- PdAu₂Cu₉ (space group P3̄m1): PBEsol softest optical mode frequency at q = 0 (negative if unstable) 72.82 1/cm